[r²SCAN's bands fitted to HSE06's (without spin-orbit coupling)] α-TiNBr (Pmmn), temperature: 300, bands: hse06, carriers: electrons, doping: 19: band gap of the bands used, in HSE06 = 1.58 eV